Computed values

- BaSrBi10 (space group C2/m): HSE06 unit cell volume 817.5 Å³, number of atoms in the cell 24
- Ga3SiCN3 (space group Pm): PBEsol unit-cell volume (8 atoms) 88.30 Å³
- Ta3NbP4 (space group Pmmm): PBEsol cell volume V (8 atoms) 126.7 Å³, volume per atom 15.84 Å³
- AlSnSe2 (space group I4/mcm): r²SCAN unit cell volume (16 atoms) 424.1 Å³
- AuHgGe8 (space group C222): SevenNet-l3i5 (machine-learned potential) volume of the unit cell (20 atoms) 420.2 Å³
- La3In5O12 (space group Ia-3d): r2SCAN0 volume of the unit cell 2349 Å³, number of formula units Z 8
- SnPtSe4 (space group P2/c): rev-vdW-DF2 volume of the unit cell 288.2 Å³, number of formula units Z 2, volume per atom 24.01 Å³
- Ba2Zn2GaGe (space group Pmmn): r²SCAN unit cell volume (12 atoms) 340.1 Å³
- Y2Rh7P4 (space group Pmn2_1): r²SCAN cell volume (Z = 2) 399.6 Å³
- PtSn (space group P213): HSE06 cell volume V 157.1 Å³, number of formula units Z 4
- Mg30MnNbO32 (space group P4/mmm): r2SCAN+U cell volume V (64 atoms) 606.7 Å³
- Cs2CaGeI6 (space group P4/mmm): r2SCAN+rVV10 unit cell volume 432.7 Å³, number of formula units Z 1
- Al2P4S13 (space group P-1): r2SCAN+rVV10 unit cell volume 882.7 Å³, number of formula units Z 2
- epsilon-triiron nitride: PBEsol volume of the conventional unit cell (8 atoms) 77.42 Å³
- Li3CaSi8 (space group P-3m1): r²SCAN unit cell volume 234.6 Å³, number of atoms in the cell 12
- carbon dioxide (space group P6_222): AM05 unit-cell volume (9 atoms) 73.01 Å³, volume per atom 8.113 Å³
- Ag7Sn (space group Fm-3m): MACE-MPA-0 (machine-learned potential) unit-cell volume 597.9 Å³, number of atoms in the cell 32, volume per atom 18.69 Å³
- InGaAs2 (space group Cm): r²SCAN conventional cell volume 205.0 Å³, number of formula units Z 2
- Hg2Zn2S3Te (space group P3m1): r²SCAN volume of the conventional unit cell 197.9 Å³, number of formula units Z 1
- ε-gallium monotelluride: rev-vdW-DF2 unit-cell volume 245.2 Å³, number of atoms in the cell 8
- PdPt7Ge2 (space group Cm): HSE06 volume of the unit cell 318.8 Å³, number of formula units Z 2
- SnGe3Te4 (space group Pm-3m): r²SCAN volume of the unit cell 224.8 Å³, number of formula units Z 1
- YPu5P6 (space group C2/m): r²SCAN volume of the conventional unit cell (24 atoms) 561.8 Å³, volume per atom 23.41 Å³
- L11 PtAg (space group R-3m): EAM (force field) cell volume V (hexagonal axes) 91.87 Å³, number of formula units Z 3, volume per atom 15.31 Å³